Simulation summary

[r2SCAN with HSE06's shift] SnZnInGeOx glass (Sn:Zn:In:Ge = 39:30:16:15) (remark: a learned potential made the glass): refractive index n at λ = 633 nm = 2.024
[r2SCAN+rVV10] C16H12Cd3N2O16 [P-1]: energy separation ΔE to the next valence band = 0.04 eV
[HSE06+SOC] junction between In0.5625Ga0.4375As0.875P0.125 and InxAl1−xP (x = 0.5625), strained to In0.5625Al0.4375P (001): VBM of In0.5625Ga0.4375As0.875P0.125 relative to In0.5625Al0.4375P = 0.802 eV, calculated band gap Eg of In0.5625Ga0.4375As0.875P0.125 = 0.798 eV
[r2SCAN+D3(BJ)-ATM] KHBr2 [C2/c]: average volume per atom = 30.3 Å³ per atom
[r2SCAN+U shifted to the HSE06 gap] Fr3CoF6 [P-1]: static index of refraction (electronic only) = 1.58, clamped-ion dielectric permittivity ε(∞) = 2.50, n at 589 nm = 1.60, double refraction at long wavelengths = 0.018, Δn(589 nm) = 0.020, Abbe coefficient = 50
[r2SCAN+U] Li2CuO2 [Immm]: shear modulus = 50 GPa, modulus of elasticity = 129 GPa
[PBEsol] SrCaTe2 [P4/mmm]: average volume per atom = 33.8 Å³ per atom
[r2SCAN] ScTa4C4 [I4/m]: maximum ρλ over the transport axes = 33.3 ×10⁻¹⁶ Ω m²